PET-MAD, anharmonic (SCPH), at 300 K, on a structure that the potential relaxed and DFT didn't run on BaAg4Ge2 (R-3m, #166), temperature: 300 finished: equilibrium volume at 300 K (SCPH, MLIP) = 22.45 Å3/atom, vibrational entropy at 300 K from SCPH with a machine-learning potential = 319.2 J/(mol K)